First-principles data

Crystal & Space group & System & Theory & Remark & Surface energy [J/m²] \\
\hline
Bi5La3Mg & No. 193 & (10-11) slab, outermost layer half a layer of LaBi, subsurface Bi & r2SCAN+rVV10 & - & 0.83 \\
Pt2RuSc3 & No. 123 & (1 1 0) slab, 9.3 Å thick & HSE06 & doubtful: it includes the strain energy of another functional's geometry & 1.67 \\